First-principles data

Ga2TeS (space group R-3m, rhombohedral)
functional: vdW-DF-cx
unit cell volume (hexagonal axes, 12 atoms): 261.6 Å³
volume per atom: 21.80 Å³

ZrSeTe (space group P2_1/m, monoclinic)
functional: r2SCAN+D3(BJ)
unit cell volume (6 atoms): 172.5 Å³

Ba2SrUO6 (space group Fm-3m, cubic)
functional: r2SCAN
volume of the unit cell: 708.0 Å³
number of atoms in the cell: 40

Y4Cu2ZnGa (space group R-3m, rhombohedral)
functional: r2SCAN+rVV10
cell volume (hexagonal axes): 518.7 Å³
number of formula units Z: 3
volume per atom: 21.61 Å³

TaNb3Se2 (space group C2/m, monoclinic)
functional: r2SCAN
unit cell volume: 449.3 Å³
number of formula units Z: 4

rutile MoO2 (space group P4_2/mnm, tetragonal)
functional: r2SCAN
unit cell volume (Z = 2): 68.49 Å³
volume per atom: 11.41 Å³

MoWS3Se (space group Pm)
functional: GFN1-xTB (tight binding)
remark: doubtful: it relaxed to a cell whose proportions differ from the given one's by over 8%
volume of the unit cell: 105.3 Å³
number of formula units Z: 1

Cu4Zn4AsP3 (space group P-43m)
functional: PBE
conventional cell volume (12 atoms): 189.4 Å³

YSb3Se6 (space group R3m, rhombohedral)
functional: r2SCAN
cell volume V (hexagonal axes, Z = 3): 853.8 Å³

V2Pt2S6TeSe (space group P1, triclinic)
functional: r2SCAN+D3(BJ)
conventional cell volume: 236.1 Å³
number of atoms in the cell: 12

YHfPdCu (space group F-43m, cubic)
functional: r2SCAN
unit-cell volume (16 atoms): 307.6 Å³

LiCa2AgCl6 (space group R3, rhombohedral)
functional: PBEsol
volume of the conventional unit cell (hexagonal axes): 710.0 Å³
number of atoms in the cell: 30
volume per atom: 23.67 Å³

Cs2Au2Zn2TeSe3 (space group Cm, monoclinic)
functional: PET-MAD-S 1.6 (machine-learned potential)
conventional cell volume: 615.1 Å³
number of formula units Z: 2

AgAu2Al3O6 (space group Cmcm)
functional: r2SCAN
conventional cell volume: 532.3 Å³
number of formula units Z: 4

Mg2InTi3S8 (space group R-3m, rhombohedral)
functional: r2SCAN
unit cell volume (hexagonal axes, 42 atoms): 866.5 Å³

Ir2RhS8 (space group P-1, triclinic)
functional: PBEsol
cell volume (Z = 1): 177.8 Å³
volume per atom: 16.16 Å³

Fe3CrO6 (space group P1, triclinic)
functional: r2SCAN+U
volume of the conventional unit cell (Z = 2): 216.0 Å³

Al6CoNi2 (space group P-31m, trigonal)
functional: PET-OMat-S (machine-learned potential)
unit-cell volume: 123.7 Å³
number of formula units Z: 1

Y6Co2Te (space group Immm, orthorhombic)
functional: r2SCAN
conventional cell volume (36 atoms): 934.6 Å³

GaBiSe (space group P2_1/m, monoclinic)
functional: r2SCAN+D3(BJ)
volume of the unit cell: 178.3 Å³
number of atoms in the cell: 6

SmNbB4 (space group Cmmm, orthorhombic)
functional: r2SCAN
unit cell volume (24 atoms): 272.9 Å³

Cs2PaBr5F (space group I4mm, tetragonal)
functional: r2SCAN+rVV10
unit cell volume (18 atoms): 654.7 Å³

SnIn2Se4 (space group I-4m2, tetragonal)
functional: PBE
cell volume: 386.8 Å³
number of formula units Z: 2

cubic NaTaO3 (space group Pm-3m)
functional: LDA
unit cell volume (Z = 1): 59.84 Å³

WHfS2Se2 (space group P-6m2, hexagonal)
functional: LDA
conventional cell volume (Z = 1): 119.8 Å³
volume per atom: 19.96 Å³

scheelite-type LaAsO4
functional: r2SCANh
volume of the unit cell (24 atoms): 318.0 Å³

K5LiO2Po (space group P4/mmm, tetragonal)
functional: r2SCAN
unit cell volume: 264.9 Å³
number of formula units Z: 1

LaScCo2C2 (space group P2_1, monoclinic)
functional: PBEsol
cell volume V (12 atoms): 157.6 Å³

Ir5GaAl4 (space group P4/mmm)
functional: r2SCAN
unit cell volume: 134.9 Å³
number of formula units Z: 1

BiGa2O5 (space group Pc, monoclinic)
functional: r2SCAN+rVV10
unit cell volume: 726.4 Å³
number of formula units Z: 8

Ba2SrAg (space group P4mm)
functional: r2SCAN
volume of the conventional unit cell: 185.3 Å³
number of atoms in the cell: 4
volume per atom: 46.32 Å³

Fe4SbAs (space group Imma)
functional: SevenNet-l3i5 (machine-learned potential)
remark: doubtful: it relaxed to a cell whose proportions differ from the given one's by over 8%
unit cell volume (24 atoms): 350.1 Å³